Simulation summary

compound & symmetry & method & remark & result \\
\hline
orthorhombic Ag1 Au1 In2 & Amm2 & HSE06 & doubtful: the k-mesh, or the interpolation on it, may be too coarse & density of states within about 0.2 eV of the Fermi level 0.278 states/eV per atom; mean Fermi velocity 11.96 10⁵ m/s \\
orthorhombic LHO & Cmc21 & r2SCAN & - & spontaneous polarisation 10.7 μC/cm²; switching barrier upper bound 27.2 meV/atom; polar well depth upper bound 27.2 meV/atom; ideal switching field upper bound 43.4 MV/cm; non-polar reference's energy above the crystal 27.2 meV/atom \\